Calculated properties

With DFT-r2SCAN, we obtain for monoclinic Rb₃Ca₂BiO₆ (#12) a bulk-to-shear modulus ratio of 1.77, a longitudinal speed of sound of 4.96 km s⁻¹, a sound velocity v_T (shear mode) of 2.81 km s⁻¹, an average sound velocity of 3.13 km s⁻¹, a Debye temperature θ_D of 363 K and a κ_L,min of 0.90 W/m-K.
With DFT-r2SCAN, we obtain for InGaF6 (P-31c) a bulk-to-shear modulus ratio of 1.30, a longitudinal speed of sound of 4.33 km s⁻¹, a sound velocity v_T (shear mode) of 2.67 km s⁻¹, an average sound velocity of 2.94 km s⁻¹, a Debye temperature θ_D of 376 K and a κ_L,min of 0.99 W/m-K.
Experiment gives MoO3 (Pnma) a Debye temperature of 340 K (calorimetric, specific heat). With r2SCAN+rVV10, we obtain for monoclinic molybdenum(VI) oxide (#7) a bulk-to-shear modulus ratio of 1.27, a longitudinal speed of sound of 4.30 km s⁻¹, a sound velocity v_T (shear mode) of 2.67 km s⁻¹, an average sound velocity of 2.94 km s⁻¹, a Debye temperature θ_D of 373 K and a κ_L,min of 0.97 W/m-K.
Calculations on C11H11ClO3 (P21) with r2SCAN+rVV10 yield a bulk-to-shear modulus ratio of 2.73, a longitudinal speed of sound of 3.33 km s⁻¹, a sound velocity v_T (shear mode) of 1.65 km s⁻¹, an average sound velocity of 1.85 km s⁻¹, a Debye temperature θ_D of 257 K and a κ_L,min of 0.80 W/m-K.
Calculations on orthorhombic TiNiRuIr (#47) with DFT-r2SCAN (remark: metallic, and in good metals electrons carry most of the heat) yield a bulk-to-shear modulus ratio of 2.01, a longitudinal speed of sound of 5.94 km s⁻¹, a sound velocity v_T (shear mode) of 3.25 km s⁻¹, an average sound velocity of 3.62 km s⁻¹, a Debye temperature θ_D of 456 K and a κ_L,min of 1.2 W/m-K.
Calculations on half-Heusler ZrRhBi with DFT-r2SCAN yield a bulk-to-shear modulus ratio of 2.35, a longitudinal speed of sound of 4.54 km s⁻¹, a sound velocity v_T (shear mode) of 2.37 km s⁻¹, an average sound velocity of 2.65 km s⁻¹, a Debye temperature θ_D of 282 K and a κ_L,min of 0.66 W/m-K.
Calculations on orthorhombic Nb₅Ga₁₃ (#65) with DFT-r2SCAN (remark: metallic, and in good metals electrons carry most of the heat) yield a bulk-to-shear modulus ratio of 1.41, a longitudinal speed of sound of 5.80 km s⁻¹, a sound velocity v_T (shear mode) of 3.50 km s⁻¹, an average sound velocity of 3.87 km s⁻¹, a Debye temperature θ_D of 459 K and a κ_L,min of 1.1 W/m-K.
With DFT-r2SCAN, we obtain for tetragonal Zr₂VPtN (#123) (remark: metallic, and in good metals electrons carry most of the heat) a bulk-to-shear modulus ratio of 1.86, a longitudinal speed of sound of 5.92 km s⁻¹, a sound velocity v_T (shear mode) of 3.31 km s⁻¹, an average sound velocity of 3.69 km s⁻¹, a Debye temperature θ_D of 439 K and a κ_L,min of 1.1 W/m-K.
With r2SCAN+rVV10, we obtain for monoclinic BiSn₃Se₆ (#11) (remark: metallic, and in good metals electrons carry most of the heat) a bulk-to-shear modulus ratio of 2.18, a longitudinal speed of sound of 2.85 km s⁻¹, a sound velocity v_T (shear mode) of 1.52 km s⁻¹, an average sound velocity of 1.70 km s⁻¹, a Debye temperature θ_D of 167 K and a κ_L,min of 0.36 W/m-K.
With DFT-r2SCAN, we obtain for monoclinic InGa₇N₈ (#8) a bulk-to-shear modulus ratio of 1.82, a longitudinal speed of sound of 7.19 km s⁻¹, a sound velocity v_T (shear mode) of 4.05 km s⁻¹, an average sound velocity of 4.50 km s⁻¹, a Debye temperature θ_D of 588 K and a κ_L,min of 1.6 W/m-K.
Calculations on monoclinic Sc₂Se₂S (#12) with DFT-r2SCAN yield a bulk-to-shear modulus ratio of 1.64, a longitudinal speed of sound of 5.01 km s⁻¹, a sound velocity v_T (shear mode) of 2.91 km s⁻¹, an average sound velocity of 3.23 km s⁻¹, a Debye temperature θ_D of 334 K and a κ_L,min of 0.73 W/m-K.
With DFT-r2SCAN, we obtain for orthorhombic CaMnN₂ (#62) (remark: metallic, and in good metals electrons carry most of the heat) a bulk-to-shear modulus ratio of 1.77, a longitudinal speed of sound of 6.40 km s⁻¹, a sound velocity v_T (shear mode) of 3.63 km s⁻¹, an average sound velocity of 4.04 km s⁻¹, a Debye temperature θ_D of 515 K and a κ_L,min of 1.4 W/m-K.
Calculations on trigonal NiAgAs₂ (#164) with DFT-r2SCAN (remark: metallic, and in good metals electrons carry most of the heat) yield a bulk-to-shear modulus ratio of 5.24, a longitudinal speed of sound of 4.10 km s⁻¹, a sound velocity v_T (shear mode) of 1.60 km s⁻¹, an average sound velocity of 1.81 km s⁻¹, a Debye temperature θ_D of 209 K and a κ_L,min of 0.61 W/m-K.
Calculations on orthorhombic Rh₂Al (#63) with DFT-r2SCAN (remark: metallic, and in good metals electrons carry most of the heat) yield a bulk-to-shear modulus ratio of 2.69, a longitudinal speed of sound of 5.95 km s⁻¹, a sound velocity v_T (shear mode) of 2.97 km s⁻¹, an average sound velocity of 3.33 km s⁻¹, a Debye temperature θ_D of 416 K and a κ_L,min of 1.2 W/m-K.
With DFT-r2SCAN, we obtain for orthorhombic CaRhBi (#62) (remark: metallic, and in good metals electrons carry most of the heat) a bulk-to-shear modulus ratio of 2.95, a longitudinal speed of sound of 3.69 km s⁻¹, a sound velocity v_T (shear mode) of 1.78 km s⁻¹, an average sound velocity of 2.00 km s⁻¹, a Debye temperature θ_D of 209 K and a κ_L,min of 0.50 W/m-K.
Calculations on monoclinic CoPt (#12) with DFT-r2SCAN (remark: metallic, and in good metals electrons carry most of the heat) yield a bulk-to-shear modulus ratio of 3.11, a longitudinal speed of sound of 4.43 km s⁻¹, a sound velocity v_T (shear mode) of 2.10 km s⁻¹, an average sound velocity of 2.36 km s⁻¹, a Debye temperature θ_D of 297 K and a κ_L,min of 0.86 W/m-K.
With r2SCAN+rVV10, we obtain for orthorhombic AgInTeSe (#24) a bulk-to-shear modulus ratio of 3.75, a longitudinal speed of sound of 3.33 km s⁻¹, a sound velocity v_T (shear mode) of 1.48 km s⁻¹, an average sound velocity of 1.67 km s⁻¹, a Debye temperature θ_D of 159 K and a κ_L,min of 0.36 W/m-K.
Calculations on K2P2O5F2 (C2/c) with DFT-r2SCAN yield a bulk-to-shear modulus ratio of 1.99, a longitudinal speed of sound of 3.68 km s⁻¹, a sound velocity v_T (shear mode) of 2.02 km s⁻¹, an average sound velocity of 2.25 km s⁻¹, a Debye temperature θ_D of 268 K and a κ_L,min of 0.69 W/m-K.
With DFT-r2SCAN, we obtain for tetragonal TiPdAg₂ (#99) (remark: metallic, and in good metals electrons carry most of the heat) a bulk-to-shear modulus ratio of 3.13, a longitudinal speed of sound of 4.32 km s⁻¹, a sound velocity v_T (shear mode) of 2.04 km s⁻¹, an average sound velocity of 2.30 km s⁻¹, a Debye temperature θ_D of 269 K and a κ_L,min of 0.72 W/m-K.
Calculations on cubic Mn₂RuSi (#216) with DFT-r2SCAN (remark: metallic, and in good metals electrons carry most of the heat) yield a bulk-to-shear modulus ratio of 2.58, a longitudinal speed of sound of 5.40 km s⁻¹, a sound velocity v_T (shear mode) of 2.73 km s⁻¹, an average sound velocity of 3.06 km s⁻¹, a Debye temperature θ_D of 390 K and a κ_L,min of 1.1 W/m-K.
Calculations on hexagonal Cs₃Zr₂I₉ (#194) with r2SCAN+rVV10 yield a bulk-to-shear modulus ratio of 2.05, a longitudinal speed of sound of 2.20 km s⁻¹, a sound velocity v_T (shear mode) of 1.19 km s⁻¹, an average sound velocity of 1.33 km s⁻¹, a Debye temperature θ_D of 114 K and a κ_L,min of 0.21 W/m-K.
With DFT-r2SCAN, we obtain for tetragonal TaVMo₂ (#123) (remark: metallic, and in good metals electrons carry most of the heat) a bulk-to-shear modulus ratio of 3.52, a longitudinal speed of sound of 5.36 km s⁻¹, a sound velocity v_T (shear mode) of 2.43 km s⁻¹, an average sound velocity of 2.74 km s⁻¹, a Debye temperature θ_D of 328 K and a κ_L,min of 0.92 W/m-K.
With DFT-r2SCAN, we obtain for orthorhombic Gd₃ScO₆ (#36) a bulk-to-shear modulus ratio of 2.31, a longitudinal speed of sound of 5.55 km s⁻¹, a sound velocity v_T (shear mode) of 2.91 km s⁻¹, an average sound velocity of 3.25 km s⁻¹, a Debye temperature θ_D of 401 K and a κ_L,min of 1.1 W/m-K.
With r2SCAN+U+rVV10, we obtain for CdCl2-type nickel(II) chloride a bulk-to-shear modulus ratio of 1.72, a longitudinal speed of sound of 3.92 km s⁻¹, a sound velocity v_T (shear mode) of 2.24 km s⁻¹, an average sound velocity of 2.49 km s⁻¹, a Debye temperature θ_D of 274 K and a κ_L,min of 0.64 W/m-K.
With DFT-r2SCAN, we obtain for orthorhombic ZrTaRu (#63) (remark: metallic, and in good metals electrons carry most of the heat) a bulk-to-shear modulus ratio of 2.17, a longitudinal speed of sound of 5.18 km s⁻¹, a sound velocity v_T (shear mode) of 2.77 km s⁻¹, an average sound velocity of 3.09 km s⁻¹, a Debye temperature θ_D of 354 K and a κ_L,min of 0.88 W/m-K.
Calculations on fingerite (Cu₁₁V₆O₂₆) with DFT-r2SCAN yield a bulk-to-shear modulus ratio of 1.86, a longitudinal speed of sound of 5.41 km s⁻¹, a sound velocity v_T (shear mode) of 3.03 km s⁻¹, an average sound velocity of 3.37 km s⁻¹, a Debye temperature θ_D of 446 K and a κ_L,min of 1.3 W/m-K.
Calculations on RhBi2 (C2/m) with r2SCAN+rVV10 (remark: metallic, and in good metals electrons carry most of the heat) yield a bulk-to-shear modulus ratio of 3.81, a longitudinal speed of sound of 2.41 km s⁻¹, a sound velocity v_T (shear mode) of 1.06 km s⁻¹, an average sound velocity of 1.20 km s⁻¹, a Debye temperature θ_D of 122 K and a κ_L,min of 0.30 W/m-K.
With DFT-r2SCAN, we obtain for tetragonal Pd₉CuSb₂ (#123) (remark: metallic, and in good metals electrons carry most of the heat) a bulk-to-shear modulus ratio of 3.52, a longitudinal speed of sound of 4.50 km s⁻¹, a sound velocity v_T (shear mode) of 2.04 km s⁻¹, an average sound velocity of 2.30 km s⁻¹, a Debye temperature θ_D of 275 K and a κ_L,min of 0.77 W/m-K.
With DFT-r2SCAN, we obtain for monoclinic SrRuF₆ (#5) a bulk-to-shear modulus ratio of 2.40, a longitudinal speed of sound of 4.05 km s⁻¹, a sound velocity v_T (shear mode) of 2.09 km s⁻¹, an average sound velocity of 2.34 km s⁻¹, a Debye temperature θ_D of 279 K and a κ_L,min of 0.73 W/m-K.
Calculations on A-site-ordered perovskite TmCu₃Fe₄O₁₂ (#204) with r2SCAN+U yield a bulk-to-shear modulus ratio of 2.10, a longitudinal speed of sound of 7.32 km s⁻¹, a sound velocity v_T (shear mode) of 3.95 km s⁻¹, an average sound velocity of 4.41 km s⁻¹, a Debye temperature θ_D of 611 K and a κ_L,min of 1.8 W/m-K.
Calculations on tetragonal SrPt₂Al₂ (#139) with DFT-r2SCAN (remark: metallic, and in good metals electrons carry most of the heat) yield a bulk-to-shear modulus ratio of 2.81, a longitudinal speed of sound of 4.00 km s⁻¹, a sound velocity v_T (shear mode) of 1.97 km s⁻¹, an average sound velocity of 2.21 km s⁻¹, a Debye temperature θ_D of 243 K and a κ_L,min of 0.60 W/m-K.
With r2SCAN+rVV10, we obtain for triclinic C₁₂H₁₀N₂S₂Sn (#2) a bulk-to-shear modulus ratio of 2.10, a longitudinal speed of sound of 3.12 km s⁻¹, a sound velocity v_T (shear mode) of 1.68 km s⁻¹, an average sound velocity of 1.88 km s⁻¹, a Debye temperature θ_D of 249 K and a κ_L,min of 0.71 W/m-K.